Formula, Symmetry, System, Method, Remark, Formation energy [eV]
TiV3N4, #221, "neutral vacancy on the nitrogen sublattice (v_{N}), Wyck. 1b, frac. coords. 0.5 0.5 0.5, N-rich environment", r2SCAN, -, 2.00
CdZnSeTe, #160, "neutral cadmium self-interstitial (Cd_{i}), 28-atom supercell, referenced to the pure elements", HSE06, -, 1.49
ordered ZnSe0.75Te0.25, #38, "neutral vacancy on the zinc sublattice (V_{Zn}) (next to 3 Se and 1 Te), 32-atom supercell, referenced to the pure elements", r²SCAN+D3(BJ), -, 3.05
MgSc6Cu5, Cmmm, "neutral Sc-on-Cu antisite (site 3 of 3), 36-atom cell, from the pure elements", PBEsol, -, 1.64
NbNiSi, Pnma, "neutral Ni vacancy, Ni-rich", r2SCAN, -, 1.95
SrRu2GeP, #107, "neutral interstitial oxygen atom (O_{i}), 25-atom supercell, referenced to the pure elements", TM, doubtful: it includes the strain energy of another functional's geometry, -2.83
HfTiMo2N4, #12, "neutral antisite hafnium on the titanium sublattice (Hf_{Ti}), 32-atom supercell, referenced to the pure elements", HSE06, doubtful: it includes the strain energy of another functional's geometry, 0.69
MgScPdNi, F-43m, "neutral Ni vacancy, 32-atom cell, from the pure elements", LDA, doubtful: it includes the strain energy of another functional's geometry, 0.77
Ca8AuB5N10, #123, "neutral vacancy on the nitrogen sublattice (V_{N}), at the N-rich extreme", r2SCAN, -, 1.89
Mg2Cd3ZnTe6, #115, "neutral antisite cadmium on the magnesium sublattice (Cd_{Mg}), 24-atom supercell, referenced to the pure elements", SevenNet-l3i5 (machine-learned potential), -, 0.82
Fe5Co3B8, #6, "neutral vacancy on the boron sublattice (V_{B}) (site 6 of 8), 32-atom supercell, referenced to the pure elements", MACE-MPA-0 (machine-learned potential), -, 1.02
WO3, P-421m, "neutral Cu interstitial, 32-atom cell, W-rich", TPSS, doubtful: it includes the strain energy of another functional's geometry, 1.51